Calculations on a (213̄1)-oriented Y₆ZrO₁₂ surface (R3̄, No. 148) (terminated by O (out of 3 O), with 3 O and O beneath, from the bulk band edges) with DFT (r2SCAN) yield a surface ionization energy of 6.42 eV. With hybrid DFT (HSE06), we obtain for a (010)-oriented TaNbO₅ surface (Cc, No. 9) (terminated by 2 O, with O beneath, from the bulk band edges) a surface ionization energy of 8.38 eV. Calculations on a (010)-oriented orthorhombic PbZrO₃ surface (terminated by a half-occupied layer of O, with O beneath, from the bulk band edges) with DFT (r2SCAN) yield a surface ionization energy of 5.86 eV. With optB88-vdW, we obtain for a 2D form of Hf₄TiSSe₉ (Cm, No. 8) (1L) a surface ionization energy of 5.70 eV. Calculations on a (101̄2)-oriented MgAs₂O₆ surface (P3̄1m, No. 162) with DFT (r2SCAN) yield a surface ionization energy of 7.73 eV. Calculations on a (010)-oriented Y₂NiAlO₆ surface (P2₁/c, No. 14) (O-terminated, with O and Y beneath, from the bulk band edges) with r2SCAN+U yield a surface ionization energy of 6.36 eV. With r2SCAN+U, we obtain for a (011̄2)-oriented Co₂GeO₄ surface (R3̄m, No. 166) (Co₂O₄-terminated, with Ge beneath, from the bulk band edges) a surface ionization energy of 5.98 eV. Calculations on a (101̄1)-oriented BaGe₄O₉ surface (P321, No. 150) (terminated by a half-occupied layer of O, with Ge beneath, from the bulk band edges) with DFT (r2SCAN) yield a surface ionization energy of 8.00 eV. Calculations on a (101̄1)-oriented CaRu₂O₆ surface (P3̄1m, No. 162) (terminated by a half-occupied layer of Ca, with O beneath, from the bulk band edges) with DFT (r2SCAN) yield a surface ionization energy of 6.34 eV. With MS-PBEl, we obtain for a (001)-oriented Pb₃S₂Br₂ surface (C2/m, No. 12) (7.6 Å thick layer) a surface ionization energy of 5.57 eV. With r2SCAN+U+rVV10, we obtain for a (210)-oriented La₂TiO₅ surface (Pnma, No. 62) a surface ionization energy of 6.10 eV. With DFT (r2SCAN), we obtain for a (100)-oriented Ga₂S₃ surface (Imm2, No. 44) (Ga₂S₃-terminated, with Ga₂S₃ beneath, from the bulk band edges) a surface ionization energy of 6.09 eV.